Simulation summary

AgZn<sub>2</sub>GaSe<sub>4</sub> (I-42m), Zn antisite on the Ga site, at the chemical potential limit most favorable to the defect / r2SCAN with HSE06 band edges (remark: further charges may be stable) / formation energy (charge +1, Fermi level at VBM): 1.21 eV / formation energy (charge 0, Fermi level at VBM): 0.96 eV / formation energy (charge -1, Fermi level at VBM): 1.15 eV
double perovskite Ba<sub>2</sub>YSbO<sub>6</sub>, O-site F, at the chemical potential limit most favorable to the defect / r2SCAN with HSE06 band edges / formation energy (charge +1, Fermi level at VBM): -2.00 eV / formation energy (charge 0, Fermi level at VBM): 2.52 eV / formation energy (charge -1, Fermi level at VBM): 6.33 eV
YInO3 (P63cm), Sn on In's site, in the growth that favours it most / r2SCAN with HSE06 band edges (remark: further charges may be stable) / formation energy (charge +1, Fermi level at VBM): -2.57 eV
orthorhombic CaTiO<sub>3</sub> (Pnma), O vacancy, 4c site (0.48, 0.25, 0.58), most favorable growth conditions for this defect / r2SCAN with HSE06 band edges (remark: further charges may be stable; By its imaginary polar vibration the perfect crystal would distort at 0 K, and these numbers are for the undistorted form) / formation energy (charge +2, Fermi level at VBM): -6.62 eV / formation energy (charge +1, Fermi level at VBM): -2.70 eV / formation energy (charge 0, Fermi level at VBM): 1.23 eV
ScAl3N4 (Cm), Si on Al's site, site 2a at 0.49 0 0.49, in the growth that favours it most / r2SCAN with HSE06 band edges (remark: further charges may be stable) / formation energy (charge +1, Fermi level at VBM): -3.16 eV / formation energy (charge -1, Fermi level at VBM): 6.63 eV
double perovskite Ca<sub>3</sub>WO<sub>6</sub>, O vacancy, 4e site, x = 0.17, y = 0.18, z = 0.45, in the growth limit that most favours the defect / r2SCAN with HSE06 band edges (remark: further charges may be stable) / formation energy (charge +2, Fermi level at VBM): -5.19 eV / formation energy (charge +1, Fermi level at VBM): -1.41 eV / formation energy (charge 0, Fermi level at VBM): 2.65 eV
SrCaF4 (R-3m), interstitial H, in the growth that favours it most / r2SCAN with HSE06 band edges / formation energy (charge +1, Fermi level at VBM): -3.21 eV / formation energy (charge 0, Fermi level at VBM): 3.12 eV / formation energy (charge -1, Fermi level at VBM): 8.54 eV
stannite Cu2HgSnTe4, Li-on-Hg substitution, at the chemical potential limit most favorable to the defect / r2SCAN+rVV10 with HSE06 band edges / formation energy (charge 0, Fermi level at VBM): 0.39 eV / formation energy (charge -1, Fermi level at VBM): 0.41 eV
Ag2Ga2SeS3 (C2), V on Ga's site, in the growth that favours it most / r2SCAN with HSE06 band edges / formation energy (charge +2, Fermi level at VBM): -0.10 eV / formation energy (charge +1, Fermi level at VBM): -0.06 eV / formation energy (charge 0, Fermi level at VBM): 0.62 eV / formation energy (charge -1, Fermi level at VBM): 2.82 eV
wurtzite-stannite Cu<sub>2</sub>CdSiS<sub>4</sub>, Cd-site In, at the chemical potential limit most favorable to the defect / r2SCAN with HSE06 band edges / formation energy (charge +1, Fermi level at VBM): -0.66 eV / formation energy (charge -1, Fermi level at VBM): 2.73 eV
Rb<sub>3</sub>Tl<sub>2</sub>I<sub>5</sub> (C2/m), Rb-site Sr, 4i, frac. coords. 0.2 0 0.8, growth conditions minimizing the defect's E<sub>form</sub> / r2SCAN+rVV10 with HSE06 band edges (remark: further charges may be stable) / formation energy (charge +1, Fermi level at VBM): -1.96 eV / formation energy (charge 0, Fermi level at VBM): 1.15 eV
CdInPS (R3m), Cd vacancy, in the growth that favours it most / r2SCAN+rVV10 with HSE06 band edges / formation energy (charge -1, Fermi level at VBM): 3.01 eV / formation energy (charge -2, Fermi level at VBM): 3.99 eV
CuGaSeS (I2<sub>1</sub>2<sub>1</sub>2<sub>1</sub>), Se vacancy, at the chemical potential limit most favorable to the defect / r2SCAN with HSE06 band edges / formation energy (charge +2, Fermi level at VBM): 1.37 eV / formation energy (charge +1, Fermi level at VBM): 2.46 eV / formation energy (charge 0, Fermi level at VBM): 1.76 eV / formation energy (charge -1, Fermi level at VBM): 3.25 eV / formation energy (charge -2, Fermi level at VBM): 4.50 eV
In<sub>2</sub>TeSe<sub>2</sub> (I4<sub>1</sub>md), Te self-interstitial, at the chemical potential limit most favorable to the defect / r2SCAN+rVV10 with HSE06 band edges (remark: further charges may be stable) / formation energy (charge +3, Fermi level at VBM): 0.20 eV / formation energy (charge +2, Fermi level at VBM): -0.20 eV / formation energy (charge +1, Fermi level at VBM): 0.48 eV
TaO(PO<sub>4</sub>) (Pnma), Ta vacancy, at the chemical potential limit most favorable to the defect / r2SCAN with HSE06 band edges (remark: further charges may be stable; By its imaginary polar vibration the perfect crystal would distort at 0 K, and these numbers are for the undistorted form) / formation energy (charge +3, Fermi level at VBM): 5.41 eV / formation energy (charge +2, Fermi level at VBM): 6.16 eV / formation energy (charge +1, Fermi level at VBM): 7.50 eV / formation energy (charge 0, Fermi level at VBM): 8.80 eV / formation energy (charge -1, Fermi level at VBM): 10.59 eV / formation energy (charge -2, Fermi level at VBM): 13.59 eV
Mg<sub>3</sub>TeO<sub>6</sub> (R3), Te self-interstitial, at the chemical potential limit most favorable to the defect / r2SCAN with HSE06 band edges (remark: further charges may be stable) / formation energy (charge +4, Fermi level at VBM): -4.88 eV / formation energy (charge +3, Fermi level at VBM): -2.46 eV / formation energy (charge +2, Fermi level at VBM): 1.01 eV
α-NaFeO2-type KBiS<sub>2</sub>, K antisite on the Bi site, at the chemical potential limit most favorable to the defect / r2SCAN+rVV10 with HSE06 band edges (remark: further charges may be stable) / formation energy (charge -1, Fermi level at VBM): 2.54 eV / formation energy (charge -2, Fermi level at VBM): 2.77 eV
Y<sub>6</sub>SeO<sub>12</sub> (R-3), O-site C, 18f (0.03, 0.23, 0.4), at equilibrium with the competing phases the host would decompose into / r2SCAN with HSE06 band edges (remark: further charges may be stable) / formation energy (charge +4, Fermi level at VBM): 1.89 eV / formation energy (charge +3, Fermi level at VBM): 3.86 eV / formation energy (charge +2, Fermi level at VBM): 5.45 eV / formation energy (charge +1, Fermi level at VBM): 7.93 eV / formation energy (charge 0, Fermi level at VBM): 9.70 eV
YZnPO (R-3m), Zn-site Al, at the chemical potential limit most favorable to the defect / r2SCAN with HSE06 band edges / formation energy (charge +1, Fermi level at VBM): 0.48 eV / formation energy (charge 0, Fermi level at VBM): 2.30 eV / formation energy (charge -1, Fermi level at VBM): 4.15 eV
half-Heusler ScPtSb, Sb vacancy, at the chemical potential limit most favorable to the defect / r2SCAN with HSE06 band edges (remark: further charges may be stable) / formation energy (charge +2, Fermi level at VBM): 3.98 eV / formation energy (charge 0, Fermi level at VBM): 3.30 eV / formation energy (charge -1, Fermi level at VBM): 3.56 eV / formation energy (charge -2, Fermi level at VBM): 4.05 eV / formation energy (charge -3, Fermi level at VBM): 5.01 eV
Bi<sub>10</sub>O<sub>12</sub>(SeO<sub>4</sub>)<sub>3</sub> (C2), Bi-site Pb, 4c site at fractional coordinates (0.24, 0.5, 0.82), chemical potentials from the compound's predicted decomposition products / r2SCAN with HSE06 band edges (remark: further charges may be stable) / formation energy (charge -1, Fermi level at VBM): 1.98 eV
K3Ge(OH)S3·H2O (P-1), S vacancy, site 2i at 0.23 0.27 0.91, in equilibrium with the phases into which the crystal would decompose / r2SCAN with HSE06 band edges (remark: further charges may be stable) / formation energy (charge +2, Fermi level at VBM): -1.81 eV / formation energy (charge +1, Fermi level at VBM): 0.32 eV / formation energy (charge 0, Fermi level at VBM): 1.68 eV
Mg<sub>2</sub>P<sub>2</sub>Se<sub>6</sub> (R-3), Se-site O, at the chemical potential limit most favorable to the defect / r2SCAN+rVV10 with HSE06 band edges (remark: further charges may be stable) / formation energy (charge 0, Fermi level at VBM): 1.01 eV
Mg<sub>2</sub>HgTe<sub>3</sub> (Cc), Mg vacancy, 4a position (0.0, 0.25, 0.5), optimal growth conditions for forming this defect / r2SCAN+rVV10 with HSE06 band edges (remark: further charges may be stable) / formation energy (charge +2, Fermi level at VBM): 1.07 eV / formation energy (charge 0, Fermi level at VBM): 1.98 eV / formation energy (charge -1, Fermi level at VBM): 2.40 eV / formation energy (charge -2, Fermi level at VBM): 3.33 eV